With B3LYP, we obtain for Zn$_{2}$HfO$_{4}$ in P4$_{1}$22 a volume of the conventional unit cell of 339.6 Å³ and a number of atoms in the cell of 28.

Calculations on ZnHfO$_{3}$ in R3c with GGA-PBE yield a unit cell volume (hexagonal axes, 30 atoms) of 353.1 Å³.

With GGA-PBE, we obtain for B2 LaMg a unit cell volume of 62.53 Å³ and a number of formula units Z of 1.

Calculations on Co2RhNi3Sc6 in Immm with SevenNet-l3i5 (machine-learned potential) yield a volume of the unit cell (24 atoms) of 379.5 Å³.

With GGA-PBEsol, we obtain for CaSrRu2O6 in Amm2 a cell volume V of 228.2 Å³ and a number of atoms in the cell of 20.

Calculations on CoRh$_{2}$Ni$_{3}$Zn$_{6}$ in Immm with r2SCAN meta-GGA yield a unit cell volume (Z = 2) of 291.4 Å³ and a volume per atom of 12.14 Å³.

With r2SCAN meta-GGA, we obtain for LiNbO2 in P63/mmc a unit cell volume (8 atoms) of 77.84 Å³.

With GGA-PBE, we obtain for TaNiAl in Amm2 a cell volume V (Z = 8) of 339.4 Å³.

Calculations on ordered Ba$_{0.75}$Ca$_{0.25}$O in Amm2 with r2SCAN meta-GGA yield a conventional cell volume (16 atoms) of 321.1 Å³ and a volume per atom of 20.07 Å³.

Calculations on TiRhBi in F-43m with HSE06 hybrid DFT yield a unit cell volume of 237.8 Å³ and a number of formula units Z of 4.

With GGA-PBE, we obtain for InTaO$_{4}$ in P-4m2 a unit-cell volume of 69.60 Å³ and a number of formula units Z of 1.

With r2SCAN meta-GGA, we obtain for Rb2TaNbO6 in Fm-3m a unit-cell volume of 527.6 Å³, a number of atoms in the cell of 40 and a volume per atom of 13.19 Å³.